First-principles data

When Cd$_{3}$Mg$_{3}$S$_{4}$Se$_{2}$ [C2/m] is calculated with MACE-MPA-0+D3(BJ) (machine-learned potential), the unit cell volume is 467.9 Å³ and the number of atoms in the cell is 24.

We ran r2SCAN+rVV10 on cubic perovskite CsCaBr$_{3}$ [Pm$\bar{3}$m] and found that its unit cell volume (Z = 1) is 181.0 Å³ and its volume per atom is 36.20 Å³.

We ran r2SCAN+rVV10 on SrLa$_{2}$AlN [P4/mmm] and found that its conventional cell volume is 134.2 Å³ and its number of atoms in the cell is 5.

We ran r²SCAN on LaInGa$_{2}$O$_{6}$ [Pmc2$_{1}$] and found that its unit cell volume (Z = 2) is 225.2 Å³.

We ran r²SCAN on Y$_{2}$ScRu$_{2}$ [Immm] and found that its volume of the unit cell is 214.9 Å³ and its number of atoms in the cell is 10.

When Zr$_{15}$N$_{16}$ [Im$\bar{3}$m] is calculated with r²SCAN, the unit cell volume is 764.5 Å³, the number of atoms in the cell is 62 and the volume per atom is 12.33 Å³.

We ran PET-OMat-S (machine-learned potential) on SnNiTe2 [R-3m] and found that its volume of the conventional unit cell (hexagonal axes) is 291.8 Å³ and its number of atoms in the cell is 12.

We ran r²SCAN on TiVB$_{2}$ [Pmc2$_{1}$] and found that its unit cell volume is 78.35 Å³, its number of atoms in the cell is 8 and its volume per atom is 9.794 Å³.

When VC [P6$_{3}$/mmc] is calculated with r²SCAN, the unit-cell volume is 106.8 Å³ and the number of formula units Z is 6.

When Ni$_{2}$PAs [Amm2] is calculated with GGA-PBEsol, the unit cell volume is 104.1 Å³ and the number of formula units Z is 2.

When MgICl [P2$_{1}$/m] is calculated with r2SCAN+rVV10, the cell volume (6 atoms) is 176.6 Å³ and the volume per atom is 29.44 Å³.

When InAl$_{5}$N$_{6}$ [P3m1] is calculated with rev-vdW-DF2, the conventional cell volume is 137.4 Å³, the number of atoms in the cell is 12 and the volume per atom is 11.45 Å³.

When Ca$_{4}$Al$_{3}$GaAs$_{4}$O$_{4}$ [P1] is calculated with r²SCAN, the cell volume V is 309.7 Å³ and the number of atoms in the cell is 16.

When Hg$_{2}$Al$_{5}$In$_{3}$Sb$_{8}$Te$_{2}$ [Pm] is calculated with r²SCAN, the unit cell volume is 644.5 Å³ and the number of formula units Z is 1.

We ran GGA-PBE on Ta$_{2}$VB$_{6}$ [R$\bar{3}$m] and found that its cell volume (hexagonal axes) is 239.1 Å³, its number of atoms in the cell is 27 and its volume per atom is 8.855 Å³.

We ran MACE-MPA-0+D3(BJ) (machine-learned potential) on c-BP and found that its cell volume V (Z = 4) is 90.13 Å³.